Calculated properties

With HSE, we obtain for the (100) surface of orthorhombic lead dioxide (space group Pnnm, #58) (d_slab = 12.5 Å) a surface electron affinity (EA) of 7.66 eV. Calculations on a freestanding sheet of rhombohedral NbInO3 (space group R-3, #148) (4 ML) with HSE12 yield a surface electron affinity (EA) of 3.02 eV.